When SrSb2Se4 in Cmcm is calculated with r2SCAN+rVV10, the hole effective mass along the a axis is 0.32 m_e, the m*h,∥c is 0.43 m_e and the hole mass along the b-axis is 0.47 m_e.
We ran r2SCAN+U on SrCrF4 in I4/mcm and found that its basal-plane hole effective mass is 25 m_e and its m*h,∥c is 42 m_e.
We ran r2SCAN+U on K2MoCl4F2 in P-1 and found that its hole effective mass mh* at 18° from the (100) normal is 11 m_e.
We ran DFT (r2SCAN) on double perovskite NaLaMgTeO6 and found that its hole mass along the b-axis is 1.7 m_e, its hole eff. mass (3° from a) is 2.6 m_e and its valence-band hole effective mass at an angle of 3° to the reciprocal axis c* is 3.9 m_e.
We ran DFT (r2SCAN) on Li2USe3 in Cmmm and found that its hole effective mass along the a axis is 3.6 m_e, its m*h,∥c is 6.0 m_e and its hole mass along the b-axis is 13 m_e.
When CrHfVO6 in P42nm is calculated with r2SCAN+U, the basal-plane hole effective mass is 2.2 m_e and the m*h,∥c is 8.1 m_e.
When KAgPuBr6 in P-31c is calculated with r2SCAN+rVV10, the basal-plane hole effective mass is 6.1 m_e.
We ran r2SCAN+rVV10 on RbTlHgCl4 in P21/m and found that its hole mass along the b-axis is 2.5 m_e, its hole mass along an axis tilted 6° from [101] is 5.9 m_e and its hole mass along an axis tilted 17° from [10−1] is 23 m_e.